Simulation summary

crystal	space group	case	method	remark	result
RuCo2Ni2RhAl6	Pmm2	-	PBEsol+DMFT	-	highest long-lived on-site d-electron moment in the paramagnetic (PM) phase 0.314 μ_B; maximum short-time (τ = 0) d-shell moment 1.348 μ_B; quasiparticle mass renormalization 1.385
NiRhPt6	P4/mmm	-	DFT (r2SCAN)	-	absorptive part of the interband relative permittivity at 0.5 eV 168; absorptive part of the interband relative permittivity at 0.75 eV 82; absorptive part of the interband relative permittivity at 1 eV 54; absorptive part of the interband relative permittivity at 1.25 eV 43; absorptive part of the interband relative permittivity at 1.5 eV 36; absorptive part of the interband relative permittivity at 2 eV 28
tetragonal AlInP₂ (100) [zincblende (110)] grown on orthorhombic SrZrO₃ (010), lattice match 4	-	-	r²SCAN+rVV10	-	work of separation 1.36 J/m²; shortest interatomic distance across the interface 1.81 Å; interfacial dipole 2.51 eV
Co₃RhPt₂	R32, no. 155	-	DFT (r2SCAN)	-	compression modulus 237 GPa
In₄S₃	C2/m, no. 12	-	DFT (r2SCAN)	-	compression modulus 25 GPa
BaPdGe	P2₁3, no. 198	-	DFT (r2SCAN)	-	lightness (L*) 76; a* -4; b* value 2; CIELAB chroma C* 4
Sr₆YAl(BO₃)₆	R3̄, no. 148	La_Sr defect, defect formation energy minimized over growth conditions	r²SCAN with HSE06 band edges	further charges may be stable	formation energy at the VBM for charge state +1 -3.85 eV; formation energy at the VBM for charge state 0 1.88 eV; formation energy at the VBM for charge state -1 7.48 eV; formation energy at the VBM for charge state -2 13.95 eV; formation energy at the VBM for charge state -3 20.14 eV
ScBi3As4	P4/mmm	-	r²SCAN+rVV10	-	magnetic moment 0.00 μ_B/atom